Simulation summary

AgZnGaS3 (C222), temperature: 300, carriers: holes, doping: 19 by r²SCAN => AMSET-calculated p-type mobility at 300 K along the axis with the second-highest mobility 23 cm2/V·s, Fröhlich scattering fraction for holes in the impurity-free crystal at 300 K 94 %, hole POP scattering rate at 300 K (undoped crystal) 64.2 per ps, AMSET-calculated mobility at 300 K for a hole concentration of 10¹⁹ cm⁻³ 14 cm2/V·s, AMSET electrical conductivity at 300 K for a hole concentration of 10¹⁹ cm⁻³ 22 S/cm, maximum p-type power factor along the best axis at 300 K from AMSET 6.6 μW/(cm K²)